VCu4Au5 [P4/mmm] by DFT (r2SCAN) -> sizes of spin moments (with spin-orbit coupling, V) 2.06 μB
BiMn(AsO4)2 [I-4m2] by r2SCAN+U -> sizes of spin moments (with spin-orbit coupling, Mn) 4.27 μB, net spin moment (with spin-orbit coupling) 4.64 μB per formula unit
RaV2(P2O7)2 [P-1] by r2SCAN+U -> sizes of spin moments (with spin-orbit coupling, V) 1.53 μB, net spin moment (with spin-orbit coupling) 4.00 μB per formula unit
Sc3Zr3FeBi2 [P-62m] by DFT (r2SCAN) -> sizes of spin moments (with spin-orbit coupling, Fe) 2.31 μB, net spin moment (with spin-orbit coupling) 3.03 μB per formula unit